[MS0] C₅MoNb₃V (space group Cm) (remark: doubtful: it includes the strain energy of another functional's geometry): ΔH_f = -0.29 eV/atom
[r²SCAN+U+rVV10] 2H-copper(I) aluminate: ΔH_f = -2.38 eV/atom
[r²SCAN] Al₇Pt₄Sc₃ (space group C2/m): ΔH_f = -1.03 eV/atom
[GGA-PBEsol] BaIn₃Zn (space group I4̄m2): ΔH_f = -0.34 eV/atom
[rev-vdW-DF2] Pt4CuAgGa2 (space group Cmmm): ΔH_f = -0.37 eV/atom
[r²SCAN] AsBaCuS₃ (space group Pbam): ΔH_f = -1.04 eV/atom
[HSE] wurtzite AlN (space group P63mc): ΔH_f = -1.51 eV/atom [measured: formation enthalpy = -318.6 kJ/mol (hexagonal)]
[r²SCAN+rVV10] RbSnBi (space group P63mc): ΔH_f = -0.35 eV/atom
[GGA-PBEsol] dizirconium silicide (space group I4/mmm): ΔH_f = -0.76 eV/atom [measured: Zr2Si (tetragonal, I4/mcm): formation enthalpy = -0.7203 eV/atom]
[GGA-PBEsol] GaIn₃Rh₃ (space group R3̄m): ΔH_f = -0.39 eV/atom
[r²SCAN] AlLi₄O₆Tc (space group C2): ΔH_f = -2.30 eV/atom
[RPA@r²SCAN] KO₂Y (space group P6₃/mmc): ΔH_f = -3.06 eV/atom
[r²SCAN] Li4TeO5 (space group P-1): ΔH_f = -1.91 eV/atom
[r²SCAN] Cd₃Pb₂S₆Sn (space group P3m1): ΔH_f = -0.63 eV/atom
[PET-OMAD-S (machine-learned potential)] AuTaW (space group P4/nmm): ΔH_f = -0.09 eV/atom
[r²SCAN] AlPt₃U₂ (space group C2/m): ΔH_f = -0.93 eV/atom